Simulation summary

DD-RSH-CAM gives silicon on the boron site in Pb2B2O5 in No. 1 (1a site at (0.2, 0.35, 0.01)) (remark: further charges may be stable) a charge-state transition level (+/0) referenced to the VBM of 4.32 eV and a charge-state transition level (+/0) under the CBM of 0.39 eV.

HSE06 predicts that carbon on the arsenic site in zinc-blende aluminum arsenide has a charge-state transition level (0/-) referenced to the VBM of 0.10 eV and a charge-state transition level (0/-) under the CBM of 2.00 eV.

HSE06 predicts that the calcium self-interstitial in beta-calcium tetraborate (remark: further charges may be stable) has a charge-state transition level (2+/+) referenced to the VBM of 6.06 eV, a charge-state transition level (2+/+) under the CBM of 2.53 eV, a charge-state transition level (+/0) referenced to the VBM of 7.25 eV and a charge-state transition level (+/0) under the CBM of 1.34 eV.

r2SCAN+rVV10 with HSE06 band edges gives a vacancy on the tellurium sublattice in BaAgTeF in No. 129 a charge-state transition level (-/2-) referenced to the VBM of 2.21 eV and a charge-state transition level (-/2-) under the CBM of 0.31 eV.

r2SCAN with HSE06 band edges gives a vacancy on the bismuth sublattice in Ag2BiSbS4 in No. 74 (remark: By its imaginary polar vibration the perfect crystal would distort at 0 K, and these numbers are for the undistorted form) a charge-state transition level (0/-) referenced to the VBM of 0.00 eV, a charge-state transition level (0/-) under the CBM of 1.01 eV, a charge-state transition level (-/2-) referenced to the VBM of 0.00 eV, a charge-state transition level (-/2-) under the CBM of 1.01 eV, a charge-state transition level (2-/3-) referenced to the VBM of 0.01 eV and a charge-state transition level (2-/3-) under the CBM of 1.00 eV.

r2SCAN with HSE06 band edges gives a vacancy on the strontium sublattice in double perovskite strontium magnesium molybdate in No. 87 a charge-state transition level (2+/+) referenced to the VBM of 0.86 eV, a charge-state transition level (2+/+) under the CBM of 2.68 eV, a charge-state transition level (-/2-) referenced to the VBM of 1.06 eV and a charge-state transition level (-/2-) under the CBM of 2.48 eV.

HSE06 predicts that nitrogen on the tin site in tin(II) oxide carbodiimide in No. 56 has a charge-state transition level (0/-) referenced to the VBM of 0.01 eV and a charge-state transition level (0/-) under the CBM of 1.98 eV.

HSE06 predicts that lead on the bismuth site in gamma-bismuth triborate in No. 14 has a charge-state transition level (+/0) referenced to the VBM of 0.43 eV, a charge-state transition level (+/0) under the CBM of 4.51 eV, a charge-state transition level (0/-) referenced to the VBM of 0.92 eV and a charge-state transition level (0/-) under the CBM of 4.02 eV.

r2SCAN with HSE06 band edges gives the lithium self-interstitial in K2LiAlH6 in No. 166 a charge-state transition level (+/0) referenced to the VBM of 3.59 eV and a charge-state transition level (+/0) under the CBM of 0.10 eV.

HSE06 predicts that a vacancy on the phosphorus sublattice in CuPt-ordered InAs0.5P0.5 has a charge-state transition level (+/0) referenced to the VBM of 0.72 eV, a charge-state transition level (+/0) under the CBM of 0.11 eV, a charge-state transition level (0/-) referenced to the VBM of 0.75 eV and a charge-state transition level (0/-) under the CBM of 0.08 eV.

DD-RSH-CAM predicts that arsenic on the tellurium site in marcasite-type ruthenium ditelluride (remark: further charges may be stable) has a charge-state transition level (0/-) referenced to the VBM of 0.01 eV and a charge-state transition level (0/-) under the CBM of 0.94 eV.

DD-RSH-CAM predicts that the magnesium self-interstitial in magnesium orthotellurate in No. 146 (remark: further charges may be stable) has a charge-state transition level (2+/0) referenced to the VBM of 5.35 eV and a charge-state transition level (2+/0) under the CBM of 1.68 eV.

DD-RSH-CAM predicts that zinc on the indium site in In2(CN2)3 in No. 167 (remark: further charges may be stable) has a charge-state transition level (0/-) referenced to the VBM of 1.14 eV and a charge-state transition level (0/-) under the CBM of 3.55 eV.

r2SCAN with HSE06 band edges predicts that N on O's site in Bi6SeO12 in R-3 (site 18f at 0.04 0.16 0.89) has a charge-state transition level (3+/2+) referenced to the VBM of 0.70 eV, a charge-state transition level (3+/2+) under the CBM of 2.32 eV, a charge-state transition level (0/-) referenced to the VBM of 1.68 eV and a charge-state transition level (0/-) under the CBM of 1.35 eV.

r2SCAN with HSE06 band edges predicts that a vacancy on the oxygen sublattice in Ba6SrZr(BO3)6 in No. 148 (18f site at (0.01, 0.26, 0.2)) has a charge-state transition level (2+/0) referenced to the VBM of 3.71 eV, a charge-state transition level (2+/0) under the CBM of 2.17 eV, a charge-state transition level (0/-) referenced to the VBM of 5.33 eV and a charge-state transition level (0/-) under the CBM of 0.55 eV.

HSE06 gives bismuth on the thallium site in thallium bismuth sulfide in No. 166 a charge-state transition level (2+/+) referenced to the VBM of 0.83 eV, a charge-state transition level (2+/+) under the CBM of 0.00 eV, a charge-state transition level (+/0) referenced to the VBM of 0.83 eV and a charge-state transition level (+/0) under the CBM of 0.00 eV.